Computed values

trigonal copper indium selenide CuInSe2 [#156]
functional: vdW-DF-cx
unit cell volume: 100.7 Å³
number of atoms in the cell: 4